{"compound": "SrBaHfSnO6", "space_group": "P4/mmm", "method": "MACE-MPA-0 (machine-learned potential)", "volume of the unit cell [Å³]": 287.6, "number of atoms in the cell": 20, "volume per atom [Å³]": 14.38}
{"compound": "Sr3Al2O6 (tristrontium aluminate)", "space_group": "I4/mmm", "method": "r2SCAN+rVV10", "unit-cell volume [Å³]": 281.2, "number of atoms in the cell": 22}